| Compound | Space group | Case | Method | Remark | Result |
|---|---|---|---|---|---|
| MnAlCr2Se6 | #146 | - | DFT (r2SCAN) | - | highest phonon frequency ω_max 279 1/cm; average phonon frequency 170 1/cm; Debye temperature from the mean lattice vibrational frequency 326 K; width of the widest forbidden frequency range between phonon bands 9 1/cm; E_ZPE 31.6 meV atom⁻¹; isochoric specific heat capacity (298 K) 0.355 kJ/(kg K) |
| Mg2YPd | Cmcm | Pt substituting for Pd, 1 in 6 | BEEF-vdW | - | N(E) within ~0.4 eV of EF 0.584 states/eV per atom |
| orthorhombic Sb2Se3 | Pnma | Te on Sb's site, site 4c at 0.25 0.25 0.44, in the growth that favours it most | r2SCAN+rVV10 with HSE06 band edges | further charges may be stable; The perfect crystal gains by a distortion that a defect or a carrier set off in another calculation, so it is probably unstable at 0 K, and these numbers are for the undistorted form | formation energy (charge +1, Fermi level at VBM) 0.74 eV; formation energy (charge -1, Fermi level at VBM) 1.90 eV |
| CrCl2I | #63 | - | r2SCAN+rVV10 | not the ground state; doubtful | direction-averaged hole mass mh (harmonic mean) 3.519 m₀ |
| gallium metaphosphate (GaP3O9) | #9 | - | DFT (r2SCAN) | - | number of electrons in occupied 2p states per O atom 5.0; occupied O 2p band centre relative to the VBM -2.90 eV |
| copper disulfide on top of gallium nitride (000-1) | - | - | DFT (r2SCAN) | - | specific interfacial energy 0.46 J/m² |
| MgCdTe2 | #122 | Cd vacancy (V_Cd) | r2SCAN+rVV10 with HSE06 band edges | - | unpaired-spin count for q = +2 0.00; unpaired-spin count for q = -1 1; unpaired-spin count for q = -2 0.00 |
| La2YCuO5 | #12 | - | DFT (r2SCAN) | - | formation enthalpy -3.13 eV/atom |
| HgGa4Sb4Te | #160 | - | hybrid DFT (HSE06) | - | min[E_CB2(k) − E_CB1(k)] for k near the CBM (HSE06, up to 5 eV) 0.20 eV |
| CaLi2InS4 | #121 | - | DFT (PBEsol) | - | N(E) within ~0.2 eV of EF 0.866 states/eV per atom |
| Rh4CuZn5 | #123 | - | DFT (r2SCAN) | - | ħω_p (intraband, unscreened) 5.91 eV; unscreened plasma energy (minimum over polarisation directions) 5.04 eV; lowest plasmon energy 18.09 eV; Q_LSP (−ε′/ε″) at 633 nm 0.20; solar energy absorption of an opaque layer 36 %; T_vis of a 10 nm film 26 % |
| MgXe2 | #129 | - | r2SCAN+rVV10 | - | width of the energy range where the principal components of Re ε differ in sign 2.00 eV; interband ε2 averaged over 800–2500 nm 9.5 |
| BaSrSn2Se4 | #10 | - | WC | - | electron effective mass 0.21 m₀ |
| BaAg2GeSe2S2 | C2 | - | HSE06+SOC | - | intrinsic σ/τ along the most conductive axis at 600 K 1.3e-05 ×10¹⁸ per Ω m s; intrinsic σ/τ along the most conductive axis at 900 K 0.0016 ×10¹⁸ per Ω m s; σ2/τ (undoped, 600 K) 1.1e-05 ×10¹⁸ per Ω m s; σ2/τ (undoped, 900 K) 0.0014 ×10¹⁸ per Ω m s; lowest principal conductivity over scattering time at 600 K without doping 7.4e-06 ×10¹⁸ per Ω m s; lowest principal conductivity over scattering time at 900 K without doping 0.00095 ×10¹⁸ per Ω m s |
| C18H26CuN4O4 | #2 | - | r2SCAN+rVV10 | - | energy separation between the spin-up and spin-down valence band maxima 0.32 eV; energy of the other spin channel's band edge above the conduction band minimum 1.42 eV |
| Cs2NiRhS4 | P2/m | 1 + 1 superlattice | hybrid DFT (HSE06) | - | maximum local spin moment 1.290 μB |
| InAl3SbAs3 | P3m1 | -3% biaxial strain in the (10-10) plane | PET-OMat-S (machine-learned potential) | - | mean atomic volume 25.6 Å³ per atom |
| La2NiAuZn | P21/m | - | DFT (r2SCAN) | - | La 5d PDOS at EF (states/eV/La atom) 1.24; La 4f PDOS at EF (states/eV/La atom) 0.14; Ni 3d PDOS at EF (states/eV/Ni atom) 0.34; Au 5d PDOS at EF (states/eV/Au atom) 0.076; Zn 3d PDOS at EF (states/eV/Zn atom) 0.008 |
| Sc6CuAu5 | #65 | - | DFT (r2SCAN) | - | modulus of rigidity (G) 40.0 GPa; modulus of elasticity in tension 107 GPa; Poisson's ratio σ 0.34; density 9.58 g/cm^3; K 110 GPa; universal anisotropy index (5G_V/GR + KV/KR − 6) 0.31 |
| melt-quenched amorphous zirconium barium oxide (Zr0.56Ba0.44O1.56) | - | - | r2SCAN+rVV10 | a learned potential made the glass; this method failed its lab check; its conductivities tend to be low | Allen–Feldman thermal conductivity κAF at T = 100 K 0.341 W/m-K; Allen–Feldman thermal conductivity κAF at T = 150 K 0.448 W/m-K; Allen–Feldman thermal conductivity κAF at T = 200 K 0.523 W/m-K; Allen–Feldman thermal conductivity κAF at T = 250 K 0.574 W/m-K; Allen–Feldman thermal conductivity κAF at T = 400 K 0.651 W/m-K; Allen–Feldman thermal conductivity κAF at T = 500 K 0.674 W/m-K |
| Li4TeS | #123 | - | DFT (r2SCAN) | - | NN Li–S separation 2.56 Å; NN Li–Te separation 2.73 Å |
| Mg6ZnGa2 | #12 | - | DFT (r2SCAN) | - | optical absorption per unit volume of a small spherical particle in water between 400 and 700 nm 5.8 μm²/μm³; optical absorption per unit volume of a small spherical particle in water between 700 and 1350 nm 1.7 μm²/μm³ |
| amorphous Y2O3 | - | Gd on Y's site, mean over sites | hybrid DFT (HSE06) | this method missed its lab check; a learned potential made the glass | +1 → 0 charge transition level above the valence band top, atoms fixed in the relaxed structure of charge state +1 2.27 eV; vertical transition level (+1 → 0), depth below the conduction band minimum 2.90 eV |
| Mn(HSO4)2·H2O | #14 | - | r2SCAN+U+rVV10 | - | number of electrons in occupied 2p states per O atom 4.9; occupied O 2p band centre relative to the VBM -4.40 eV |